At the r²SCAN level, Ti3GaN2 [P63/mmc] shows a mass that the first step takes up as Al of 44.7 %.